DFT results

[r²SCAN] BaMnPF (space group P4/nmm, no. 129): CV at 50 K = 24.4 J/(mol K), CV at 100 K = 57.2 J/(mol K), CV at 200 K = 84.4 J/(mol K), CV at 298 K = 92.4 J/(mol K), CV at 600 K = 98.0 J/(mol K), CV at 1000 K = 99.2 J/(mol K)
[r²SCAN] Dy5Ni2Sb (space group I4/mcm, no. 140): CV at 50 K = 109.6 J/(mol K), CV at 100 K = 168.0 J/(mol K), CV at 200 K = 190.4 J/(mol K), CV at 298 K = 195.2 J/(mol K), CV at 600 K = 198.4 J/(mol K), CV at 1000 K = 199.2 J/(mol K)